Simulation summary

[PBEsol+DMFT] hexagonal Co6AlGaSi4 (#191): γel = 34.44 mJ/(mol K²)
[PBEsol+DMFT] monoclinic Pt2Nb2MoWS12 (#5): γel = 17.37 mJ/(mol K²)
[PBEsol+DMFT at 600 K with a fixed double counting] cubic NiCu3 (#221): magnetic-ion PDOS normalized to the total DOS at the poorer DMFT gap edge (0 when the gap is absent or determined by a wide band) = 0.00 %, electronic heat capacity coefficient by DMFT = 5.6 mJ/(mol K²)
[r²SCAN] Mo3MnB4 (Pm): energy above hull (E_hull) = 31 meV/atom, E_coh = 6.09 eV per atom, electronic DOS g(EF) = 0.35 per eV per atom, bare Sommerfeld coefficient = 6.64 mJ/(mol K²), ρ_calc = 8.00 g/cm³
[r2SCAN, quasi-harmonic to first order, at constant pressure, with the electrons' part, if any] rhombohedral YMo(BO3)2 (#148): r2SCAN-calculated heat capacity Cp at 300 K = 160 J/(mol K)
[r2SCAN+U] rhombohedral CaNi4O8 (#166): S_vib(50 K) = 8 J/(mol K), S_vib(100 K) = 34 J/(mol K), S_vib(200 K) = 108 J/(mol K), S_vib(298 K) = 186 J/(mol K), S_vib(600 K) = 370 J/(mol K), S_vib(1000 K) = 526 J/(mol K)
[r²SCAN] monoclinic Ba3V4O13 (#15): CV,m at 50 K = 108 J/(mol K), CV,m at 100 K = 206 J/(mol K), CV,m at 200 K = 316 J/(mol K), CV,m at 298 K = 376 J/(mol K), CV,m at 600 K = 454 J/(mol K), CV,m at 1000 K = 480 J/(mol K)
[PBEsol+DMFT] trigonal W2V2SSe7 (#156), on the lattice of W2Mo2SSe7: γel = 30.30 mJ/(mol K²)
[r2SCAN+rVV10] La6BiTe5 (C2/m): energy above hull (E_hull) = 0.0 meV/atom, E_coh = 5.13 eV per atom, electronic DOS g(EF) = 0.62 per eV per atom, bare Sommerfeld coefficient = 17.4 mJ/(mol K²), ρ_calc = 6.81 g/cm³, formation energy with SOC = -1.753 eV per atom
[r²SCAN] tetragonal YFeSi (#129): CV,m at 50 K = 15.3 J/(mol K), CV,m at 100 K = 40.5 J/(mol K), CV,m at 200 K = 61.8 J/(mol K), CV,m at 298 K = 68.4 J/(mol K), CV,m at 600 K = 73.2 J/(mol K), CV,m at 1000 K = 74.1 J/(mol K)
[PBEsol+DMFT] tetragonal TaNbSn4 (#97), +1.5% biaxial strain in the (110) plane: γel = 9.762 mJ/(mol K²)
[r²SCAN] A15 V3Pt: energy above hull (E_hull) = 0.0 meV/atom, E_coh = 5.42 eV per atom, electronic DOS g(EF) = 1.03 per eV per atom, bare Sommerfeld coefficient = 9.72 mJ/(mol K²), ρ_calc = 10.49 g/cm³, formation energy with SOC = -0.503 eV per atom
[r²SCAN] Co62Zr9Mo6B23 metallic glass (at.%) (remark: a learned potential made the glass): vibrational entropy (300 K) = 3.08 k_B per atom, vibrational zero-point energy = 49.1 meV/atom
[r²SCAN] tetragonal Ca2CuZn3Ga4 (#115): energy above hull (E_hull) = 44 meV/atom, E_coh = 2.75 eV per atom, electronic DOS g(EF) = 0.37 per eV per atom, bare Sommerfeld coefficient = 8.7 mJ/(mol K²), ρ_calc = 5.55 g/cm³
[r²SCAN] tetragonal ZrPd5P (#123): energy above hull (E_hull) = 0.0 meV/atom, E_coh = 4.95 eV per atom, electronic DOS g(EF) = 0.36 per eV per atom, bare Sommerfeld coefficient = 6.02 mJ/(mol K²), ρ_calc = 9.91 g/cm³
[r²SCAN] rhombohedral Ca3Pt8Ag (#160): energy above hull (E_hull) = 0.0 meV/atom, E_coh = 5.37 eV per atom, electronic DOS g(EF) = 0.58 per eV per atom, bare Sommerfeld coefficient = 16.6 mJ/(mol K²), ρ_calc = 13.56 g/cm³, formation energy with SOC = -0.800 eV per atom
[r²SCAN] hexagonal TiOsP (#189): energy above hull (E_hull) = 19 meV/atom, E_coh = 6.31 eV per atom, electronic DOS g(EF) = 0.80 per eV per atom, bare Sommerfeld coefficient = 5.67 mJ/(mol K²), ρ_calc = 10.77 g/cm³, formation energy with SOC = -0.901 eV per atom
[r2SCAN+rVV10] a-Y2O3–SiO2 (41.8 mol% Y2O3, 58.2 mol% SiO2) (remark: a learned potential made the glass): vibrational entropy (300 K) = 2.19 k_B per atom, vibrational zero-point energy = 79.3 meV/atom
[r²SCAN] NdScGe (I4/mmm): CV,m at 50 K = 27.3 J/(mol K), CV,m at 100 K = 54.3 J/(mol K), CV,m at 200 K = 68.4 J/(mol K), CV,m at 298 K = 72.0 J/(mol K), CV,m at 600 K = 74.1 J/(mol K), CV,m at 1000 K = 74.7 J/(mol K)
[a learned potential, harmonic, at constant volume, on a structure that the potential relaxed and DFT didn't] monoclinic Mg2GeSiN4 (#7): harmonic heat capacity at 298 K by a learned potential = 126.4 J/(mol K)
[r²SCAN] trigonal Ag3Fe(CN)6 (#162): CV,m at 50 K = 94 J/(mol K), CV,m at 100 K = 160 J/(mol K), CV,m at 200 K = 248 J/(mol K), CV,m at 298 K = 291 J/(mol K), CV,m at 600 K = 339 J/(mol K), CV,m at 1000 K = 366 J/(mol K)
[r2SCAN+rVV10] triclinic AuSn4As2 (#2): energy above hull (E_hull) = 102 meV/atom, E_coh = 3.40 eV per atom, electronic DOS g(EF) = 0.39 per eV per atom, bare Sommerfeld coefficient = 6.51 mJ/(mol K²), ρ_calc = 7.71 g/cm³, formation energy with SOC = 0.000 eV per atom
[r2SCAN+rVV10] a-Ge8Sb56S36 (at.%) (remark: a learned potential made the glass): vibrational entropy (300 K) = 4.87 k_B per atom, vibrational zero-point energy = 27.7 meV/atom
[r²SCAN] monoclinic Pd8Cu2Ge (#12): energy above hull (E_hull) = 37 meV/atom, E_coh = 4.22 eV per atom, electronic DOS g(EF) = 0.66 per eV per atom, bare Sommerfeld coefficient = 16.9 mJ/(mol K²), ρ_calc = 11.08 g/cm³
[r²SCAN] monoclinic Y2AuGe2 (#12): energy above hull (E_hull) = 51 meV/atom, E_coh = 4.78 eV per atom, electronic DOS g(EF) = 0.48 per eV per atom, bare Sommerfeld coefficient = 5.65 mJ/(mol K²), ρ_calc = 8.06 g/cm³, formation energy with SOC = -0.904 eV per atom
[PBEsol+DMFT] monoclinic Co3Pt3Cu (#8), +4.5% shear strain between [001] and [010]: γel = 123.76 mJ/(mol K²)
[PBEsol+DMFT] Sr2CoCu (R3m): γel = 12.500 mJ/(mol K²)
[r²SCAN] tetragonal La2NiIr4Ge3 (#115): energy above hull (E_hull) = 28 meV/atom, E_coh = 6.02 eV per atom, electronic DOS g(EF) = 0.49 per eV per atom, bare Sommerfeld coefficient = 11.7 mJ/(mol K²), ρ_calc = 12.01 g/cm³, formation energy with SOC = -0.746 eV per atom
[r²SCAN] trigonal Sr2Zn2O2SeS (#156): CV,m at 50 K = 52.8 J/(mol K), CV,m at 100 K = 109.6 J/(mol K), CV,m at 200 K = 160.0 J/(mol K), CV,m at 298 K = 178.4 J/(mol K), CV,m at 600 K = 193.6 J/(mol K), CV,m at 1000 K = 197.6 J/(mol K)
[PBEsol+DMFT] trigonal Ti6O (#162), +1.2% uniaxial strain along [0001]: γel = 14.126 mJ/(mol K²)
[r²SCAN] tetragonal Ac2AgO4 (#139): energy above hull (E_hull) = 0.0 meV/atom, E_coh = 5.75 eV per atom, electronic DOS g(EF) = 0.08 per eV per atom, bare Sommerfeld coefficient = 1.33 mJ/(mol K²), ρ_calc = 8.94 g/cm³, formation energy with SOC = -2.702 eV per atom
[r²SCAN] W4Mo3Cr (P4/mmm): energy above hull (E_hull) = 62 meV/atom, E_coh = 6.47 eV per atom, electronic DOS g(EF) = 0.52 per eV per atom, bare Sommerfeld coefficient = 9.84 mJ/(mol K²), ρ_calc = 14.62 g/cm³, formation energy with SOC = 0.064 eV per atom